We ran r2SCAN meta-GGA on Sc3ZrSn2N2 (P3m1) and found that its N(EF) with SOC is 0.37 per eV per atom.
When TaPt2Se3 (P2_1/m) is calculated with r2SCAN+rVV10, the N(EF) with SOC is 0.37 per eV per atom.
We ran r2SCAN meta-GGA on Sc4GaCBi (Cmcm) and found that its N(EF) with SOC is 0.11 per eV per atom.
We ran r2SCAN meta-GGA on Zr2AuAl (I4/mmm) and found that its N(EF) with SOC is 0.87 per eV per atom.
When Zr3Pd2PtGa3 (P-6) is calculated with r2SCAN meta-GGA, the N(EF) with SOC is 0.38 per eV per atom.
When W2Ni8Pt (C2/m) is calculated with r2SCAN meta-GGA, the N(EF) with SOC is 0.75 per eV per atom and the cohesive energy per atom with spin-orbit coupling (SOC) is 5.21 eV/atom.
We ran r2SCAN+rVV10 on Ag3GeTe4 (I-42m) and found that its N(EF) with SOC is 0.54 per eV per atom.
We ran r2SCAN+rVV10 on Sn4AsTeSe2 (P2/m) and found that its N(EF) with SOC is 0.33 per eV per atom.
We ran r2SCAN meta-GGA on Ti3SnO (Pm-3m) and found that its N(EF) with SOC is 0.74 per eV per atom.
When Sr2LaIr9 (R-3m) is calculated with r2SCAN meta-GGA, the N(EF) with SOC is 0.97 per eV per atom.
We ran r2SCAN meta-GGA on Y6Mg23Bi (Fm-3m) and found that its N(EF) with SOC is 0.62 per eV per atom.
When Sr2CoPtO6 (P21/c) is calculated with r2SCAN+U, the N(EF) with SOC is 0.46 per eV per atom.
When La5Au2Bi (I4/mcm) is calculated with r2SCAN meta-GGA, the N(EF) with SOC is 0.92 per eV per atom.
When HfZnAl2 (P4/mmm) is calculated with r2SCAN meta-GGA, the N(EF) with SOC is 0.24 per eV per atom and the cohesive energy per atom with spin-orbit coupling (SOC) is 4.09 eV/atom.
We ran r2SCAN meta-GGA on Fe5NiPt4 (Pmmm) and found that its N(EF) with SOC is 0.60 per eV per atom and its cohesive energy per atom with spin-orbit coupling (SOC) is 5.09 eV/atom.
We ran r2SCAN meta-GGA on SrZn2Sn2 (C2/m) and found that its N(EF) with SOC is 0.08 per eV per atom.
We ran r2SCAN meta-GGA on YbFe6Ge6 (P6/mmm) and found that its N(EF) with SOC is 0.33 per eV per atom.
When Hf6Sb2As (P-62m) is calculated with r2SCAN meta-GGA, the N(EF) with SOC is 0.84 per eV per atom.
We ran r2SCAN meta-GGA on Pt6CuZn5 (Immm) and found that its N(EF) with SOC is 0.24 per eV per atom and its cohesive energy per atom with spin-orbit coupling (SOC) is 4.05 eV/atom.
When FeRu4Ir3 (Pmn2_1) is calculated with r2SCAN meta-GGA, the N(EF) with SOC is 0.78 per eV per atom and the cohesive energy per atom with spin-orbit coupling (SOC) is 6.08 eV/atom.
When Cr4RhIr (F-43m) is calculated with r2SCAN meta-GGA, the N(EF) with SOC is 0.55 per eV per atom and the cohesive energy per atom with spin-orbit coupling (SOC) is 4.18 eV/atom.
When Y2Pd3GaSn4 (P-4m2) is calculated with r2SCAN meta-GGA, the N(EF) with SOC is 0.23 per eV per atom.
We ran r2SCAN+U+rVV10 on Tl3Cr2Cl7 (I4/mmm) and found that its N(EF) with SOC is 0.16 per eV per atom.
When Ba2Pd3Sn5 (Ibam) is calculated with r2SCAN meta-GGA, the N(EF) with SOC is 0.38 per eV per atom.